First-principles data

At the SevenNet-l3i5 (machine-learned potential) level, CuAuSn in I4/mmm, tetragonal shows a unit cell volume (12 atoms) of 226.6 Å³.